{"formula": "tricalcium uranate (Ca₃UO₆)", "sg": "#14", "case": "(110) facet", "xc": "r²SCAN", "surface energy [J m-2]": 1.13}
{"formula": "Zr2TiO6", "sg": "P42/mnm", "case": "(100) surface, 9.5 Å film", "xc": "PET-MAD-S 1.6+D3(BJ) (machine-learned potential)", "surface energy [J m-2]": 1.40}
{"formula": "Cu2CdIn2Se5", "sg": "Cm", "case": "(010) surface, 6.2 Å film", "xc": "WC", "remark": "doubtful: it includes the strain energy of another functional's geometry", "surface energy [J m-2]": 0.56}
{"formula": "Zr3ZnGa3", "sg": "C2/m", "case": "(001) surface", "xc": "r²SCAN", "surface energy [J m-2]": 1.67}
{"formula": "YSc₄ intermetallic", "sg": "#87", "case": "(110) facet, 10.4-Å-thick slab", "xc": "HSE06", "remark": "doubtful: it includes the strain energy of another functional's geometry", "surface energy [J m-2]": 1.27}
{"formula": "Ir4Zn3Si", "sg": "I4/mmm", "case": "(001) surface", "xc": "r²SCAN", "surface energy [J m-2]": 2.30}
{"formula": "Lu₂Hf₃N₆ (lutetium hafnium nitride)", "sg": "#12", "case": "(131) facet", "xc": "r²SCAN", "surface energy [J m-2]": 1.32}
{"formula": "CuCrO2", "sg": "R-3m", "case": "(01-12) surface, ending in O over CuCr", "xc": "r2SCAN+U", "surface energy [J m-2]": 1.15}